DFT results

Crystal; Space group; Method; Result
monoclinic SrPt2Sn2; C2/m; r²SCAN; "unscreened Drude plasma frequency ħω_p 4.50 eV; minimum unscreened plasma energy over polarizations 4.25 eV; lowest plasmon energy ħω_pl 12.61 eV; plasmonic quality factor −ε1/ε2 at 633 nm 0.31; opaque-surface solar absorptance α_sol 43 %; visible transmittance T_vis at a film thickness of 10 nm 35 %"
tetragonal Ba2ZnIn3Al4; P-4m2; r²SCAN; "unscreened Drude plasma frequency ħω_p 3.69 eV; minimum unscreened plasma energy over polarizations 1.90 eV; lowest plasmon energy ħω_pl 11.27 eV; opaque-surface solar absorptance α_sol 41 %; visible transmittance T_vis at a film thickness of 10 nm 15 %; spectral extent of optical hyperbolicity 0.00 eV"
L21 MgNi2Sb; -; r²SCAN; "unscreened Drude plasma frequency ħω_p 5.72 eV; lowest plasmon energy ħω_pl 1.29 eV; above-plasmon transparency window width 0.00 eV; opaque-surface solar absorptance α_sol 44 %; visible transmittance T_vis at a film thickness of 10 nm 18 %; mean imaginary dielectric constant ε₂ due to interband transitions at wavelengths of 800 to 2500 nm 2.9"
orthorhombic Ca7Al3N2; Cmmm; r²SCAN; "unscreened Drude plasma frequency ħω_p 3.12 eV; minimum unscreened plasma energy over polarizations 2.47 eV; lowest plasmon energy ħω_pl 10.77 eV; opaque-surface solar absorptance α_sol 60 %; visible transmittance T_vis at a film thickness of 10 nm 39 %; spectral extent of optical hyperbolicity 0.00 eV"
tetragonal Y2Pd5Au; I4/mmm; r²SCAN; "unscreened Drude plasma frequency ħω_p 4.18 eV; lowest plasmon energy ħω_pl 8.96 eV; opaque-surface solar absorptance α_sol 48 %; visible transmittance T_vis at a film thickness of 10 nm 16 %; spectral extent of optical hyperbolicity 0.00 eV; mean imaginary dielectric constant ε₂ due to interband transitions at wavelengths of 800 to 2500 nm 6.4"
Sc5Zn2Ga5; Immm; r²SCAN; "unscreened Drude plasma frequency ħω_p 2.26 eV; minimum unscreened plasma energy over polarizations 2.16 eV; lowest plasmon energy ħω_pl 14.24 eV; opaque-surface solar absorptance α_sol 44 %; visible transmittance T_vis at a film thickness of 10 nm 22 %; spectral extent of optical hyperbolicity 0.00 eV"
SrNiRhSn2; P4/nmm; r²SCAN; "unscreened Drude plasma frequency ħω_p 3.92 eV; minimum unscreened plasma energy over polarizations 3.32 eV; lowest plasmon energy ħω_pl 13.07 eV; plasmonic quality factor −ε1/ε2 at 633 nm 0.46; opaque-surface solar absorptance α_sol 40 %; visible transmittance T_vis at a film thickness of 10 nm 37 %"
TlCu6S4; I4/mmm; r²SCAN; "unscreened Drude plasma frequency ħω_p 1.87 eV; minimum unscreened plasma energy over polarizations 0.91 eV; lowest plasmon energy ħω_pl 19.29 eV; opaque-surface solar absorptance α_sol 71 %; visible transmittance T_vis at a film thickness of 10 nm 55 %; spectral extent of optical hyperbolicity 0.00 eV"
tetragonal Ti3AuZn2; P4/mmm; r²SCAN; "unscreened Drude plasma frequency ħω_p 4.54 eV; minimum unscreened plasma energy over polarizations 3.07 eV; lowest plasmon energy ħω_pl 13.69 eV; plasmonic quality factor −ε1/ε2 at 633 nm 0.03; opaque-surface solar absorptance α_sol 43 %; visible transmittance T_vis at a film thickness of 10 nm 27 %"
tetragonal AgGa2Al5; I4/mmm; r²SCAN; "unscreened Drude plasma frequency ħω_p 8.50 eV; lowest plasmon energy ħω_pl 15.16 eV; plasmonic quality factor −ε1/ε2 at 633 nm 1.7; opaque-surface solar absorptance α_sol 12 %; visible transmittance T_vis at a film thickness of 10 nm 9 %; spectral extent of optical hyperbolicity 0.00 eV"
orthorhombic SrCaAgSi3; Fmmm; r²SCAN; "unscreened Drude plasma frequency ħω_p 1.69 eV; minimum unscreened plasma energy over polarizations 1.36 eV; lowest plasmon energy ħω_pl 13.18 eV; opaque-surface solar absorptance α_sol 59 %; visible transmittance T_vis at a film thickness of 10 nm 29 %; spectral extent of optical hyperbolicity 0.00 eV"
CoIrP; F-43m; r²SCAN; "unscreened Drude plasma frequency ħω_p 6.73 eV; lowest plasmon energy ħω_pl 22.76 eV; plasmonic quality factor −ε1/ε2 at 633 nm 0.01; opaque-surface solar absorptance α_sol 40 %; visible transmittance T_vis at a film thickness of 10 nm 26 %; mean imaginary dielectric constant ε₂ due to interband transitions at wavelengths of 800 to 2500 nm 13"